Computed values

Within GGA-PBEsol, InGa3AsPSb2 (I2_12_12_1) is found to have a unit cell volume of 839.0 Å³ and a number of formula units Z of 4.

Within PET-OMat-S (machine-learned potential), AuNiPd2 (P3m1) is found to have a unit-cell volume (Z = 1) of 60.02 Å³.